Simulation summary

1. K₂TiO₆H₆ [No. 148]: r²SCAN+rVV10 hole effective mass mh* in the (001) plane 7.2 m₀, hole effective mass along [001] 4.8 m₀